Calculated properties

compound	space group	theory	result
distrontium rhodate	I4/mmm	r²SCAN	magnetic moment per formula unit 1.12 μB
Ag2 B1 Ga1 O4	P-1	r²SCAN	total magnetic moment 0.00 μB/formula unit